Computed values

formula, symmetry, theory, result
RbAgAl2I8, P-3, r2SCAN+rVV10, ΔE_hull 11 meV/atom; cohesive energy (E_coh) 2.79 eV per atom; calculated density 4.46 g cm⁻³; E_form (SOC) -0.846 eV per atom
YSc3Zn8, P3m1, LDA, "near-Fermi-level density of states (DOS, window half-width ≈ 0.4 eV) 0.860 states/eV per atom"